{"compound": "Zn2I3Cl", "space_group": "P2221", "method": "r2SCAN+rVV10", "unit cell volume [Å³]": 402.8, "number of atoms in the cell": 12}